Simulation summary

Crystal; Theory; Remark; Total dielectric constant (electronic + ionic)
amorphous Ge19Sb18Te51Se12; DFT-r2SCAN; a learned potential made the glass; 30.141